Calculated properties

La2SiO5 (space group P21/c), O vacancy, site 4e at 0.11 0.13 0.95, in the growth that favours it most | r2SCAN with HSE06 band edges (remark: further charges may be stable) | formation energy with Fermi level at valence band top (charge +2) -6.28 eV | formation energy with Fermi level at valence band top (charge +1) -2.66 eV | formation energy with Fermi level at valence band top (charge 0) 2.20 eV | formation energy with Fermi level at valence band top (charge -1) 7.73 eV
Zr2Ti2C3 (space group C2/m) | r2SCAN meta-GGA | interband ε2 (3 eV) 12 | interband ε2 (5 eV) 9.6
MgCd2Hg2Te5 (space group #119), -2% uniaxial strain along [001] | DFT (PBEsol) | volume 34.2 Å³ per atom
TiVAu (space group #129) | r2SCAN meta-GGA | largest spin moment within a sphere 1.69 μB
Bi3InMo2O12 (space group #15), vacant molybdenum site | r2SCAN with HSE06 band edges (remark: further charges may be stable) | zero phonon line (electron capture at charge +1) 2.09 eV | classical barrier to nonradiative capture (electron capture at charge +1) 0.01 eV
AgIr2O6 (space group #162) | r2SCAN meta-GGA | plasma frequency 2.24 eV | rms Fermi velocity 2.29 ×10⁵ m/s | resistivity times mean free path 23.7 ×10⁻¹⁶ Ω m² | lowest plasma frequency 2.05 eV | highest plasma frequency 2.33 eV | resistivity times mean free path along best axis 22.6 ×10⁻¹⁶ Ω m²
Sr2GaO3Br (space group P4/nmm) | r2SCAN+rVV10 | electrons per atom (filled shells, Br 4p) 5.7 | band centre from the valence band top (filled shells, Br 4p) -1.84 eV
Rb2SiTe3 (space group #2) | r2SCAN+rVV10 | mean Bader basin volume (Rb) 30.8 Å³ | mean Bader basin volume (Si) 16.4 Å³ | mean Bader basin volume (Te) 53.9 Å³
YbCu4Cd (space group F-43m), (111) surface, ending in 3 Cu over Yb | r2SCAN meta-GGA | work function 4.62 eV
AlB2-type scandium diboride (space group #191) | r2SCAN meta-GGA | vibrational free energy (50 K) 91 meV/atom | vibrational free energy (100 K) 91 meV/atom | vibrational free energy (200 K) 87 meV/atom | vibrational free energy (298 K) 79 meV/atom | vibrational free energy (600 K) 21 meV/atom | vibrational free energy (1000 K) -107 meV/atom
NaCeIn2Br6 (space group #146) | r2SCAN+U | distance to the next valence band of its spin 0.46 eV | distance to the valence top of the other spin 0.46 eV
Pt6In2B (space group #225) | r2SCAN meta-GGA | mean Bader charge (Pt) -0.45 e | mean Bader charge (In) 1.11 e | mean Bader charge (B) 0.50 e
Ti4FeIr (space group #123) | r2SCAN meta-GGA | mean Bader charge (Ti) 0.85 e | mean Bader charge (Fe) -1.46 e | mean Bader charge (Ir) -1.81 e
Na2SrGeCl6 (space group #146) | MACE-MPA-0 (machine-learned potential) | bulk modulus 22 GPa
VNiGe (space group P21/m) | r2SCAN+rVV10 | density of states within about 0.2 eV of the Fermi level 0.561 states/eV per atom
KBa2Nb3O9 (space group P-3m1) | linear response in PBEsol | electron-phonon coupling λ 0.18
U3MnSb5 (space group #193) | r2SCAN meta-GGA | nearest neighbours (Mn–Sb) 2.87 Å | nearest neighbours (Sb–Sb) 3.08 Å | nearest neighbours (U–Sb) 3.17 Å
(001)-oriented Ca3Ag2Zn surface (space group #123), outermost layer Ag, subsurface Ca and Ag | r2SCAN meta-GGA | work function 3.92 eV
MgFeV2O7 (space group #9) | r2SCAN+U | bulk modulus 61 GPa
L12 NbIr3(110) on C49 ZrSi2(001) | r2SCAN+rVV10 | work of separation 4.58 J/m² | shortest distance across 2.27 Å | contact potential 0.23 eV
LaRhIn5 (space group #123) | r2SCAN meta-GGA | volume 24.2 Å³ per atom
CuSeO4·H2O (space group #2) | HSE06 hybrid DFT | theoretical band gap 4.29 eV
InGaO3 II, nitrogen dopant on an oxygen site, site 2b at 0 0 0.25 | r2SCAN with HSE06 band edges | zero phonon line (hole capture at charge -1) 2.77 eV | relaxation energy (hole capture at charge -1) 1.26 eV | mean phonon energy (hole capture at charge -1) 43 meV | lower bound on the Huang Rhys factor (hole capture at charge -1) 29.6 | classical barrier to nonradiative capture (hole capture at charge -1) 0.45 eV | emission peak if radiative (hole capture at charge -1) 1.51 eV
Tl2GeS3 (space group P-1) | r2SCAN meta-GGA | bulk modulus 17 GPa
Tc2Si (space group #139) | r2SCAN meta-GGA | shear modulus 152 GPa | Young's modulus 389 GPa
Cs3Rb2InI6 (space group #12) | r2SCAN+rVV10 | energy above hull 40 meV/atom | cohesive energy 2.80 eV/atom | density 3.92 g/cm³ | formation energy with spin-orbit coupling -1.505 eV/atom
AuNbS3 (space group #11), nanosheet, 2 layers | r2SCAN+D3(BJ) | cleavage energy 0.48 J/m²
MgCdZn3S5 (space group #160), +1% biaxial strain in the (0001) plane | r2SCAN meta-GGA | static dielectric constant 8.5
CaZnSi3O8 (space group #2), conduction electrons | r2SCAN + SOC | Seebeck coefficient at 600 K (doping 1e+18 per cm³) -493 μV/K | Seebeck coefficient at 600 K (doping 1e+19 per cm³) -297 μV/K | Seebeck coefficient at 600 K (doping 1e+20 per cm³) -123 μV/K
AuBi3 (space group #166) | r2SCAN+rVV10 | bulk modulus 68 GPa
PtAuIn2 (space group P-3m1) | DFT (PBEsol) | lowest optical phonon at the zone centre (negative if imaginary) 84.15 cm⁻¹ | resistivity from phonons at 300 K (in the basal plane) 5.695 μΩ cm | resistivity from phonons at 300 K (along c) 14.32 μΩ cm | electron-phonon coupling constant λ 0.357 | electrons' mean free path at 300 K 15.70 nm
CoNi2B (space group #62) | r2SCAN meta-GGA | largest atomic moment 1.51 μB | magnetisation 0.61 T | size of the spin polarisation at Fermi level 38 % | lead of parallel spins over the best other order 14 meV per magnetic atom